* TaCr2 on 4H-SiC(0001): r2SCAN with HSE06 band edges (remark: this method failed its lab check) electron barrier height 1.69 eV, hole barrier height 1.44 eV